DFT results

## tetragonal Au₂LaSi₂ in I4/mmm
r²SCAN results
volume of the unit cell: 195.9 Å³
number of atoms in the cell: 10
volume per atom: 19.59 Å³

## orthorhombic CsO₂Rb in C222₁
r²SCAN results
unit cell volume: 387.4 Å³
number of atoms in the cell: 16

## orthorhombic Cr₂Ga₃Sr in Cmcm
PBE results
unit cell volume: 457.2 Å³
number of atoms in the cell: 24

## trigonal KS₃Y₂ in P3̄m1
r2SCAN+rVV10 results
unit cell volume (6 atoms): 142.6 Å³

## cubic GaLiPdTi in F4̄3m
SOGGA results
conventional cell volume (16 atoms): 220.6 Å³

## Ta2VO6 in P-31m
PET-OMat-S (machine-learned potential) results
unit cell volume (9 atoms): 110.9 Å³
volume per atom: 12.32 Å³

## La2As3S in P21/m
r²SCAN results
unit cell volume (Z = 2): 298.8 Å³

## orthorhombic MoW in Cmmm
PBE results
unit cell volume: 63.74 Å³
number of formula units Z: 2
volume per atom: 15.94 Å³

## monoclinic Ca₆S₅Se in C2/m
BEEF-vdW results
unit cell volume: 582.6 Å³
number of formula units Z: 2

## tetragonal AgGa₆Zn in P4/mmm
r²SCAN results
conventional cell volume: 137.7 Å³
number of formula units Z: 1
volume per atom: 17.21 Å³

## tetragonal LuNiRh₂ in P4/mmm
r²SCAN results
unit-cell volume: 60.23 Å³
number of atoms in the cell: 4

## monoclinic HfS₄Ti in P2/m
HSE06+D3 results
cell volume: 254.7 Å³
number of formula units Z: 2